Calculated properties

- C15H9BrN6O8 in P-1: r2SCAN+rVV10 electric field gradient Vzz at Br -0.90 ×10²¹ V/m², quadrupole asymmetry parameter for bromine 0.48, absolute value of eQV_zz/h at the bromine nucleus 6.70 MHz, highest Br NQR frequency 3.48 MHz
- R3̄ ZnGeO₃(0001) with a R3̄c Fe₂O₃(0001) overlayer: r2SCAN+rVV10 with HSE06 band edges VBO (film relative to the substrate) 1.37 eV, CBO (film relative to the substrate) 0.351 eV
- K2LaAtO6 in Fm-3m: r2SCAN meta-GGA electron density-of-states effective mass 0.91 m_0, effective conduction band density of states (300 K) 2.2e+19 cm⁻³, E_CB2 − E_CB1 4.38 eV, hole effective mass mh* 2.6 m_0, density of states effective mass of holes 11 m_0, valence-band effective DOS at 300 K 8.7e+20 cm⁻³
- Hg₂CdTe₃ in Cc, monoclinic: r2SCAN+rVV10 DOS at the Fermi level (SOC included) 0.008 per eV per atom
- La₂Pt₂Ge in Immm, orthorhombic: r2SCAN meta-GGA electronic density of states at the Fermi level N(EF) 0.29 per eV per atom
- C₃₀H₁₂S₄ in P1̄, triclinic: HSE06+D3(BJ) calculated energy band gap 1.40 eV
- ZrCuAl2 in R-3m: r2SCAN meta-GGA bulk modulus K 129 GPa
- NbVTe₂Cl₆O₂F₈ in Pm, monoclinic: r2SCAN+rVV10 formation enthalpy -2.10 eV atom⁻¹